With PBEsol, with HSE06's band energies, we obtain for zinc-blende BeS [F-43m] (carriers: holes, level: full, length: 16, thickness: 5, oxide: 1, gates: 2, supply: 0.7, off: -8) a pMOS SS of 66 mV per decade, a PMOS DIBL of 32 mV/V and a channel hole mobility in the transport direction of 141 cm²/(V s).